{"formula": "CaAl2S4", "sg": "Pnma", "xc": "r2SCAN+U, at the ground state's structure", "estimated depth of Ce³⁺'s 5d level below the conduction band [eV]": 0.94}
{"formula": "BaSi₂O₂N₂", "sg": "Pbcn", "xc": "r2SCAN+U, at the ground state's structure", "estimated depth of Ce³⁺'s 5d level below the conduction band [eV]": 0.80}
{"formula": "Li₂CaAl₂O₂N₂", "sg": "P4₂/m", "xc": "r2SCAN+U, at the ground state's structure", "estimated depth of Ce³⁺'s 5d level below the conduction band [eV]": 1.36}
{"formula": "SrBPO₅", "sg": "P3₁21", "xc": "r2SCAN+U, at the ground state's structure", "estimated depth of Ce³⁺'s 5d level below the conduction band [eV]": 1.89}
{"formula": "SrLuMgGa2Se6F", "sg": "P312", "xc": "r2SCAN+U, at the ground state's structure", "estimated depth of Ce³⁺'s 5d level below the conduction band [eV]": 0.20}
{"formula": "La₂MgAl₂O₇", "sg": "P4̄2₁m", "xc": "r2SCAN+U, at the ground state's structure", "estimated depth of Ce³⁺'s 5d level below the conduction band [eV]": 0.36}
{"formula": "Na₁₁La₃H₈O₆", "sg": "Cmmm", "xc": "PBEsol, at the ground state's structure", "estimated depth of Ce³⁺'s 5d level below the conduction band [eV]": 0.30}